When Ra2CoB6O12 (R-3) is calculated with r2SCAN+U, the volume of the unit cell (hexagonal axes, 63 atoms) is 752.8 Å³ and the volume per atom is 11.95 Å³.

When trigonal AlAsSiS (#156) is calculated with HSE06+D3, the cell volume (Z = 1) is 91.37 Å³.

We ran DFT-PBEsol on trigonal potassium rhodium sulfide KRhS<sub>2</sub> (#164) and found that its unit cell volume is 78.82 Å³ and its number of formula units Z is 1.

When BaAs2Te2Se6 (P-1) is calculated with hybrid DFT (HSE06), the unit cell volume (Z = 1) is 351.8 Å³.